First-principles data

Crystal	Symmetry	Case	Method	Remark	Substitution energy E_sub [eV]
Ir7Fe	I4/mmm	substitutional Ru on the Fe site (Ru_Fe), 1 of 4 replaced	HSE	doubtful: it includes the strain energy of another functional's geometry	0.8
CaSi2 (calcium disilicide)	I41/amd	substitutional Sr on the Ca site (Sr_Ca), 1 of 18 replaced	SevenNet-l3i5 (machine-learned potential)	-	0.0
ordered RuAs1.5P0.5	Pm	substitutional Bi on the P site (Bi_P), 1 of 4 replaced	PET-MAD-S 1.6 (machine-learned potential)	-	1.9
ordered Sc0.5Al0.5N	P3m1	substitutional Sn on the Al site (Sn_Al) (site 1 of 2), 1 of 8 replaced	r2SCAN+rVV10	doubtful: it includes the strain energy of another functional's geometry	4.7
Cu3Au-type Pt3Ti	-	substitutional La on the Ti site (La_Ti), 1 of 8 replaced	BEEF-vdW	doubtful	0.2
Bi2Ca2Se5	P-3m1	substitutional Sr on the Ca site (Sr_Ca), 1 of 8 replaced	r2SCAN+D3(BJ)	-	0.0
Ga3ZnLa	I4mm	substitutional Ge on the Ga site (Ge_Ga) (5-fold site), 1 of 15 replaced	HSE	doubtful: it includes the strain energy of another functional's geometry	0.4
Au4Y2MgCa	R-3m	substitutional Zr on the Ca site (Zr_Ca), 1 of 4 replaced	r²SCAN	-	0.5